| compound | space group | case | functional | minimum optical phonon frequency ω_min at the Γ point (imaginary modes negative) [cm-1] |
|---|---|---|---|---|
| CsGaSbH | P3m1 | - | GGA-PBEsol | 63.06 |
| In2SnS5 | P1 | - | r²SCAN | 40.17 |
| MgCdHg2Te4 | Pm | - | r²SCAN | 18.61 |
| BaPt4Si4 | I4/m | - | MACE-MPA-0 (machine-learned potential) | 38.99 |
| Cu2GaAlSe4 | I-4 | - | GGA-PBEsol | 62.42 |
| LaCu2BiO2Se2 | P4mm | +0.5% biaxial strain in the (100) plane | GGA-PBEsol | 49.63 |
| NiRhAl2 | P4/mmm | - | HSE | 130.7 |
| ordered In1.5Ga0.5Se3 | R3 | - | r²SCAN | 48.23 |